Calculated properties

Q: What does r²SCAN give for Ag2ZnBr4 [I-4, no. 82]?
A: The conventional cell volume (Z = 2) is 412.1 Å³.

Task: estimate the r²SCAN result for TiNb5Pt2 [P-4m2, no. 115].
Answer: unit cell volume 136.4 Å³ and number of formula units Z 1